Ca3Pd2Ge4 (space group #12) by DFT (r2SCAN) → V_zz at the Pd nucleus 5.98 ×10²¹ V/m², (V_xx − V_yy)/V_zz at the Pd site 0.09, magnitude of e²qQ/h at the Pd site 95.4 MHz, highest pure quadrupole resonance frequency of palladium 28.6 MHz
Ba2Au6ZnSi (space group #225) by DFT (r2SCAN) → V_zz at the Ba nucleus 0.00 ×10²¹ V/m², V_zz at the Zn nucleus 0.00 ×10²¹ V/m², V_zz at the Si nucleus 0.00 ×10²¹ V/m²